First-principles data

| formula | space group | case | theory | result |
|---|---|---|---|---|
| scheelite-type RbReO4 (112) | - | outermost layer O, subsurface O and O, from the bulk band edges | r2SCAN | surface ionization potential 8.0 eV |
| beta-Si3N4 | P63/m | Hf on Si's site | PBE0 | (1-/0) level relative to the valence band maximum 5.12 eV |
| Pd6Cu2B | Fm-3m, no. 225 | +1% biaxial strain in the (001) plane | LDA | calculated energy gap 0.0 eV |
| CuHg2BS4 | I-4, no. 82 | - | mBEEF | atomic volume 19 Å³ per atom |